{"formula": "AgScTeO5", "sg": "P3, #143", "xc": "the learned potential PET-MAD, at its own relaxed structure and not DFT's", "MLIP-relaxed volume [Å³ per atom]": 13.32, "E_f (MLIP energies, MLIP-relaxed geometries) [eV per atom]": -1.688, "energy relative to competing phases from a machine-learning potential at its own optimized geometries [meV/atom]": 104}
{"formula": "MgHfO3", "sg": "R-3, #148", "xc": "the learned potential PET-MAD, at its own relaxed structure and not DFT's", "MLIP-relaxed volume [Å³ per atom]": 11.45, "E_f (MLIP energies, MLIP-relaxed geometries) [eV per atom]": -3.421, "energy relative to competing phases from a machine-learning potential at its own optimized geometries [meV/atom]": 59}